DFT results

Task: estimate the the Bethe-Salpeter equation (on r²SCAN's bands, from G0W0's gap) result for Hf3GeO8 (I-42m).
Answer: calculated photon energy of the first bright exciton (counted from G0W0's gap) 6.57 eV